Computed values

PET-OMat-S (machine-learned potential) run on Zn3Mg3Se5Te (P3m1, No. 156) finished: cell volume V (Z = 1) = 315.6 Å³
PBE run on PbSi2CGe2 (Cm) finished: cell volume V (12 atoms) = 239.9 Å³
PET-OMat-S (machine-learned potential) run on CoCs2S2F (P-3m1, No. 164) finished: cell volume V = 136.0 Å³, number of atoms in the cell = 6
PET-MAD-S 1.6 (machine-learned potential) run on Th2NiMgN4 (Pmm2, No. 25) finished: cell volume V = 118.4 Å³, number of formula units Z = 1, volume per atom = 14.80 Å³
r2SCAN run on Pb3RaF8 (I4/mmm, No. 139) finished: cell volume V = 439.7 Å³, number of formula units Z = 2
PET-OMat-S (machine-learned potential) run on PbRh2Fe (I4/mmm, No. 139) finished: cell volume V (8 atoms) = 128.0 Å³
HSEsol run on rock-salt AgF finished: cell volume V (8 atoms) = 117.4 Å³
r2SCAN+rVV10 run on Cu2GeTe2Se (Cmc21, No. 36) finished: cell volume V = 591.1 Å³, number of atoms in the cell = 24, volume per atom = 24.63 Å³
r2SCAN run on TiNiAl4 (F222) finished: cell volume V = 354.9 Å³, number of atoms in the cell = 24, volume per atom = 14.79 Å³
r2SCAN run on La4O5Te (I-4m2, No. 119) finished: cell volume V (20 atoms) = 409.4 Å³
PBE run on ScCuBa2S4 (Fddd, No. 70) finished: cell volume V (64 atoms) = 1691 Å³, volume per atom = 26.42 Å³
SevenNet-l3i5+D3(BJ) (machine-learned potential) run on PtSr2H4 (I4/mmm, No. 139) finished: cell volume V (Z = 2) = 197.5 Å³
PET-OMat-S (machine-learned potential) run on beta-AuTi3 finished: cell volume V (Z = 2) = 133.2 Å³
PBE+U run on CaNi3Ti4O12 (Im-3) finished: cell volume V = 418.8 Å³, number of formula units Z = 2, volume per atom = 10.47 Å³
PBEsol run on NiFeSbI (P3m1, No. 156) finished: cell volume V (4 atoms) = 71.05 Å³, volume per atom = 17.76 Å³
r2SCAN run on LaRb3F6 (P21/c, No. 14) finished: cell volume V = 445.4 Å³, number of formula units Z = 2, volume per atom = 22.27 Å³